First-principles data

GaIn2P3 (space group Pmm2, no. 25)
functional: DFT-HSE06
calculated widest DOS gap near the Fermi level E_F: 1.659 eV
calculated E_LUMO − E_HOMO: 1.659 eV

CsCu3O2 (space group P-3m1, no. 164)
functional: RS-DDH
calculated widest DOS gap near the Fermi level E_F: 3.408 eV
calculated E_LUMO − E_HOMO: 3.408 eV